According to r2SCAN meta-GGA, GaHfPd2 [Pmmn] has a real dielectric function ε1(633 nm) of 6.3 and an ε2 at 633 nm of 23.
At the r2SCAN meta-GGA level, ScPt2Si2 [P4/nmm] shows a real dielectric function ε1(633 nm) of 4.1 and an ε2 at 633 nm of 17.